With hybrid DFT (HSE06), we obtain for F6NaRb2Zn (Fm-3m) a unit cell volume (Z = 4) of 618.4 Å³ and a volume per atom of 15.46 Å³.
With DFT (r2SCAN), we obtain for MnO5V2 (Cmcm) a unit cell volume (32 atoms) of 360.0 Å³.